First-principles data

BaSrCa₂As₂O (space group #107); HSE06 hybrid DFT; lowest optical phonon at the zone centre (negative if imaginary) 75.95 cm⁻¹
ordered Mo₁.₅W₀.₅N (space group #25), +2% [001] uniaxial strain, lateral dimensions fixed; DFT (PBEsol); lowest optical phonon at the zone centre (negative if imaginary) 128.0 cm⁻¹
Nb₈Ni₃Ru (space group #12), -3% biaxial strain in (001), no Poisson relaxation; r2SCAN meta-GGA; lowest optical phonon at the zone centre (negative if imaginary) 94.51 cm⁻¹
zinc blende CdSe (space group #216), biaxial ε_∥ = -3%, (110) plane; PET-OMat-S (machine-learned potential); lowest optical phonon at the zone centre (negative if imaginary) 163.1 cm⁻¹
Rb₃BAs₂ (space group #15), at a pressure of 4.5 GPa; DFT (PBEsol); lowest optical phonon at the zone centre (negative if imaginary) 42.02 cm⁻¹
ordered Ga₀.₂Al₀.₈As (space group #119); DFT (PBEsol); lowest optical phonon at the zone centre (negative if imaginary) 64.14 cm⁻¹; mean electronic relative permittivity 10.22; mean lattice thermal conductivity at 300 K 37.62 W/(m K); lattice thermal conductivity across the c axis at 300 K 43.15 W/(m K); mean lattice thermal conductivity at 300 K with a single isotope of each element 37.84 W/(m K); long-wavelength refractive index (mean over directions) 3.197
ordered ZnSe₀.₇₅Te₀.₂₅ (space group #25); r2SCAN meta-GGA; lowest optical phonon at the zone centre (negative if imaginary) 55.18 cm⁻¹; mean lattice thermal conductivity at 300 K 12.67 W/(m K); mean lattice thermal conductivity at 300 K with a single isotope of each element 13.23 W/(m K)
Ga₅PAs₃Sb (space group #44); PET-OMAD-S (machine-learned potential); lowest optical phonon at the zone centre (negative if imaginary) 51.38 cm⁻¹
Pb₄CoCuAg₂N₂ (space group #139); DFT (PBEsol); lowest optical phonon at the zone centre (negative if imaginary) -32.50 cm⁻¹
Th₂N₂Se (space group #164), -2% strain applied along the [11̄00] axis; r2SCAN meta-GGA; lowest optical phonon at the zone centre (negative if imaginary) 97.50 cm⁻¹; mean electronic relative permittivity 7.423; long-wavelength refractive index (mean over directions) 2.725
Cs₂KZrOCl₅ (space group #107); DFT (PBEsol); lowest optical phonon at the zone centre (negative if imaginary) -44.09 cm⁻¹; mean electronic relative permittivity 2.830; long-wavelength refractive index (mean over directions) 1.682; birefringence (extraordinary less ordinary index) -0.013
L10 AuCu (space group #123), +2% strain applied along the [100] axis; r2SCAN meta-GGA; lowest optical phonon at the zone centre (negative if imaginary) 138.6 cm⁻¹
ScPt₅Sb (space group #123); PET-MAD-S 1.6 (machine-learned potential); lowest optical phonon at the zone centre (negative if imaginary) 69.96 cm⁻¹
ZrCuGaAl (space group #47); PET-MAD-S 1.6 (machine-learned potential); lowest optical phonon at the zone centre (negative if imaginary) 88.89 cm⁻¹
β-Si3N4 (space group P63/m), +3.38% shear strain between [0001] and [11-20]; DFT (PBEsol); lowest optical phonon at the zone centre (negative if imaginary) 174.1 cm⁻¹
Lu₂Ga₂P₂SbAs (space group #3); HSE06 hybrid DFT; lowest optical phonon at the zone centre (negative if imaginary) 27.63 cm⁻¹
AsSeCl (space group #156), at a pressure of 2 GPa; DFT-LDA; lowest optical phonon at the zone centre (negative if imaginary) 128.3 cm⁻¹
LaYAuPd (space group #216); DFT (PBEsol); lowest optical phonon at the zone centre (negative if imaginary) 35.94 cm⁻¹
MnFe2ZnN (space group P4/mmm); N12; lowest optical phonon at the zone centre (negative if imaginary) 106.5 cm⁻¹
PtSSe (space group #12), +2.4% biaxial strain in (100), no Poisson relaxation; PET-OMat-S+D3(BJ) (machine-learned potential); lowest optical phonon at the zone centre (negative if imaginary) 96.53 cm⁻¹
Hf2SiB6 (space group P6/mmm); HSE06 hybrid DFT; lowest optical phonon at the zone centre (negative if imaginary) -215.0 cm⁻¹
Sc2TiAuC (space group P4/mmm), at 4 GPa; r2SCAN meta-GGA; lowest optical phonon at the zone centre (negative if imaginary) 94.81 cm⁻¹
AgZrPd2 (space group P63/mmc); DFT (PBEsol); lowest optical phonon at the zone centre (negative if imaginary) 43.68 cm⁻¹
In₂AlN₂Sb (space group #156); DFT-LDA; lowest optical phonon at the zone centre (negative if imaginary) 26.38 cm⁻¹